| Compound | Symmetry | Method | Result |
|---|---|---|---|
| IrLa₅Si₂ | Pnma | r2SCAN | states at Fermi level with spin-orbit coupling 0.64 per eV per atom; cohesive energy with spin-orbit coupling 5.11 eV/atom |
| Hg₂AsF₆ | C2/m | r²SCAN+rVV10 | states at Fermi level with spin-orbit coupling 0.05 per eV per atom |
| SrSbF | P21/m | r²SCAN+rVV10 | states at Fermi level with spin-orbit coupling 0.13 per eV per atom |
| SnAu₄P₁₀ | R3m | r2SCAN | states at Fermi level with spin-orbit coupling 0.03 per eV per atom |
| AuAgCu₂ | Cm | r2SCAN | states at Fermi level with spin-orbit coupling 0.29 per eV per atom |
| SnIr | P6/mmm | r2SCAN | states at Fermi level with spin-orbit coupling 0.31 per eV per atom |
| Bi₂CaO₅ | Cmcm | r2SCAN | states at Fermi level with spin-orbit coupling 0.26 per eV per atom |
| Hf4CO | I41md | r2SCAN | states at Fermi level with spin-orbit coupling 0.29 per eV per atom; cohesive energy with spin-orbit coupling 7.05 eV/atom |
| Bi₂AlBa₂ | Ibam | r²SCAN+rVV10 | states at Fermi level with spin-orbit coupling 0.52 per eV per atom |
| BiZn₂Rh₅La₂ | P4/mbm | r2SCAN | states at Fermi level with spin-orbit coupling 0.38 per eV per atom |
| Ca2AuZn4Ge3 | P-4m2 | r2SCAN | states at Fermi level with spin-orbit coupling 0.24 per eV per atom |
| NiIr2Zn8 | Immm | r2SCAN | states at Fermi level with spin-orbit coupling 0.30 per eV per atom; cohesive energy with spin-orbit coupling 2.83 eV/atom |
| PtRh₂Hf | P4/mmm | r2SCAN | states at Fermi level with spin-orbit coupling 0.55 per eV per atom; cohesive energy with spin-orbit coupling 6.37 eV/atom |
| Sn₃Rh₆CaSi | P6̄m2 | r2SCAN | states at Fermi level with spin-orbit coupling 0.52 per eV per atom |
| In₇Au | Fm3̄m | r2SCAN | states at Fermi level with spin-orbit coupling 0.37 per eV per atom |
| Au₇AgBa₂ | P4̄m2 | r2SCAN | states at Fermi level with spin-orbit coupling 0.25 per eV per atom |